Calculated properties

Crystal, Symmetry, Case, experiment, Functional, Remark, Result
orthorhombic Ti5W intermetallic, "Cmmm, no. 65", -, -, r2SCAN meta-GGA, -, calculated density 6.89 g/cc; E_hull (compound itself excluded from the hull) 86 meV atom⁻¹; atomization energy per atom 5.16 eV atom⁻¹; total density of states (TDOS) at EF 1.27 per eV per atom
monoclinic titanium ruthenium oxide (Ti2RuO7), "Cm, no. 8", -, -, r2SCAN+rVV10, -, calculated density 4.67 g/cc; E_hull (compound itself excluded from the hull) 35 meV atom⁻¹; atomization energy per atom 6.02 eV atom⁻¹; total density of states (TDOS) at EF 0.13 per eV per atom
amorphous Co70P20Ta10, -, -, -, r2SCAN meta-GGA, a learned potential made the glass, mass density (ρ) 9.473 g/cc; average CN 11.935; average bond length 2.524 angstrom; energy of formation ΔEf -0.166 eV atom⁻¹
tetragonal rubidium niobium oxide (RbNbO3), "P4mm, no. 99", -, -, r2SCAN meta-GGA, -, calculated density 4.64 g/cc; E_hull (compound itself excluded from the hull) 19 meV atom⁻¹; atomization energy per atom 5.85 eV atom⁻¹
monoclinic V8CrW intermetallic, "C2/m, no. 12", -, -, r2SCAN meta-GGA, -, calculated density 8.037 g/cc; average nearest-neighbour interatomic distance 2.544 angstrom; a-axis length 12.27 angstrom; lattice parameter b 4.214 angstrom; unit-cell parameter c 5.194 angstrom; angle β between the conventional lattice vectors a and c 98.06 °
Cr5Al8, R3m, -, density = 4.261 g/cm³ (X-ray), r2SCAN meta-GGA, -, calculated density 4.08 g/cc; E_hull (compound itself excluded from the hull) 164 meV atom⁻¹; atomization energy per atom 3.60 eV atom⁻¹; total density of states (TDOS) at EF 0.28 per eV per atom
tetragonal Y2PtP2S, "P4/nmm, no. 129", -, -, r2SCAN+rVV10, -, calculated density 6.48 g/cc; E_hull (compound itself excluded from the hull) 332 meV atom⁻¹; atomization energy per atom 5.57 eV atom⁻¹; total density of states (TDOS) at EF 0.31 per eV per atom
LaScRh, P4/nmm, -, -, r2SCAN meta-GGA, -, calculated density 6.637 g/cc; average nearest-neighbour interatomic distance 2.650 angstrom; a-axis length 4.696 angstrom; unit-cell parameter c 6.506 angstrom; average distance from the Rh site to its 5 nearest neighbors 2.725 angstrom
tetragonal zirconium silicide (Zr3Si2), "P4/mbm, no. 127", -, "density = 5.9 g/cm³ (tetragonal, theoretical density)", r2SCAN meta-GGA, -, calculated density 5.85 g/cc; E_hull (compound itself excluded from the hull) -27 meV atom⁻¹; atomization energy per atom 6.21 eV atom⁻¹; total density of states (TDOS) at EF 0.76 per eV per atom
tetragonal hafnium gallium carbide (HfGaC), "P4/nmm, no. 129", -, -, r2SCAN meta-GGA, -, calculated density 8.74 g/cc; atomization energy per atom 5.98 eV atom⁻¹; total density of states (TDOS) at EF 0.316 per eV per atom
GeReSeS2, P21/c, -, -, vdW-DF-cx, -, calculated density 6.80 g/cc; E_hull (compound itself excluded from the hull) 97 meV atom⁻¹
orthorhombic sodium nickel aluminum oxide (Na5Ni5Al8O24), "Amm2, no. 38", -, -, r2SCAN meta-GGA, -, calculated density 3.85 g/cc; E_hull (compound itself excluded from the hull) 98 meV atom⁻¹; atomization energy per atom 5.18 eV atom⁻¹; total density of states (TDOS) at EF 0.20 per eV per atom
nickeline (NiAs), -, -, density = 7.72 g/cm³ (hexagonal), r2SCAN+rVV10, -, calculated density 7.97 g/cc; E_hull (compound itself excluded from the hull) 6 meV atom⁻¹; atomization energy per atom 4.29 eV atom⁻¹; total density of states (TDOS) at EF 0.46 per eV per atom
antiperovskite Sr3NSb, -, (001) plane strained biaxially by -3%, -, r2SCAN meta-GGA, -, calculated density 4.958 g/cc; average nearest-neighbour interatomic distance 2.750 angstrom; distance from antimony to the closest atom in its first coordination shell 3.563 angstrom; maximum first-shell Sb–neighbour separation r_max 3.641 angstrom; strain along the (001) plane normal 1.222 %
rhombohedral magnesium zirconium nitride (MgZrN2), "R-3m, no. 166", -, -, r2SCAN meta-GGA, -, calculated density 5.207 g/cc; average nearest-neighbour interatomic distance 2.238 angstrom; a-axis length 3.212 angstrom; unit-cell parameter c 15.37 angstrom; average distance from the Zr site to its 6 nearest neighbors 2.222 angstrom
ScCuZn2, Fm-3m, -, -, r2SCAN meta-GGA, -, calculated density 6.674 g/cc; average nearest-neighbour interatomic distance 2.684 angstrom; a-axis length 6.198 angstrom; average distance from the Cu site to its 12 nearest neighbors 2.822 angstrom
orthorhombic Y3Cu intermetallic, "Pnma, no. 62", -, -, r2SCAN meta-GGA, -, calculated density 4.96 g/cc
orthorhombic SnGeTeSe, "Pmn21, no. 31", -, -, r2SCAN+rVV10, -, calculated density 6.05 g/cc; atomization energy per atom 3.41 eV atom⁻¹
rhombohedral vanadium manganese silicide (V3Mn3Si2), "R32, no. 155", without spin polarization, -, r2SCAN meta-GGA, -, calculated density 6.75 g/cc; atomization energy per atom 4.52 eV atom⁻¹; total density of states (TDOS) at EF 0.60 per eV per atom
amorphous Si0.54Ge0.22Ti0.16B0.08O1.96, -, -, -, r2SCAN+rVV10, a learned potential made the glass, mass density (ρ) 2.620 g/cc; Young's modulus E 53.613 GPa; mean cationic coordination number ⟨CN⟩ 3.990; average bond length 1.671 angstrom; energy of formation ΔEf -2.685 eV atom⁻¹
orthorhombic potassium sodium titanium fluoride (KNaTiF6), "Pna21, no. 33", -, -, r2SCAN meta-GGA, -, calculated density 2.75 g/cc; E_hull (compound itself excluded from the hull) 0 meV atom⁻¹; atomization energy per atom 4.82 eV atom⁻¹
orthorhombic InGaB2Sb4, "Amm2, no. 38", -, -, DFT (PBEsol), -, calculated density 5.970 g/cc; average nearest-neighbour interatomic distance 2.426 angstrom; a-axis length 4.012 angstrom; lattice parameter b 8.033 angstrom; unit-cell parameter c 11.97 angstrom; mean first-shell distance ⟨R⟩ for the Sb site 2.412 angstrom
cubic LiCu3 intermetallic, "Pm-3m, no. 221", -, -, r2SCAN meta-GGA, -, calculated density 7.117 g/cc; average nearest-neighbour interatomic distance 2.535 angstrom; a-axis length 3.586 angstrom; average distance from the Li site to its 12 nearest neighbors 2.535 angstrom
amorphous Ge0.17Sb0.36Te0.47, -, -, -, r2SCAN+rVV10, a learned potential made the glass, mass density (ρ) 5.818 g/cc; Young's modulus E 25.495 GPa; average CN 2.856; average bond length 2.827 angstrom; energy of formation ΔEf 0.046 eV atom⁻¹
rhombohedral titanium gallium carbide (Ti2GaC), "R-3m, no. 166", -, -, DFT (PBEsol), -, calculated density 5.53 g/cc; E_hull (compound itself excluded from the hull) 31 meV atom⁻¹; total density of states (TDOS) at EF 0.34 per eV per atom
triclinic LaY2PS2, "P1, no. 1", -, -, r2SCAN meta-GGA, -, calculated density 4.901 g/cc; average nearest-neighbour interatomic distance 2.793 angstrom; a-axis length 6.985 angstrom; lattice parameter b 6.992 angstrom; unit-cell parameter c 6.992 angstrom; average distance between Y and its 6 nearest neighbours 2.827 angstrom
Zr5Sn3N, P63/mcm, -, -, r2SCAN meta-GGA, -, calculated density 7.67 g/cc; E_hull (compound itself excluded from the hull) -14 meV atom⁻¹; atomization energy per atom 5.73 eV atom⁻¹; total density of states (TDOS) at EF 0.50 per eV per atom
orthorhombic Y2C2Te, "Pnma, no. 62", -, -, r2SCAN+rVV10, -, calculated density 5.49 g/cc; E_hull (compound itself excluded from the hull) 17 meV atom⁻¹; atomization energy per atom 6.28 eV atom⁻¹; total density of states (TDOS) at EF 0.11 per eV per atom
monoclinic gadolinium oxide (Gd4O5), "C2, no. 5", -, -, r2SCAN meta-GGA, -, calculated density 7.54 g/cc; E_hull (compound itself excluded from the hull) 140 meV atom⁻¹; atomization energy per atom 6.67 eV atom⁻¹; total density of states (TDOS) at EF 0.07 per eV per atom
amorphous Si64Ba36 oxynitride with 64% N, -, -, -, r2SCAN+rVV10, a learned potential made the glass, mass density (ρ) 4.065 g/cc; Young's modulus E 82.976 GPa; mean cationic coordination number ⟨CN⟩ 5.085; average bond length 2.290 angstrom; energy of formation ΔEf -1.878 eV atom⁻¹
Sr(OH)Cl, P63mc, -, -, r2SCAN meta-GGA, -, calculated density 3.13 g/cc; E_hull (compound itself excluded from the hull) -49 meV atom⁻¹; atomization energy per atom 4.42 eV atom⁻¹
rhombohedral thallium barium fluoride (TlBaF5), "R-3, no. 148", -, -, r2SCAN meta-GGA, -, calculated density 6.51 g/cc; E_hull (compound itself excluded from the hull) 33 meV atom⁻¹; atomization energy per atom 4.18 eV atom⁻¹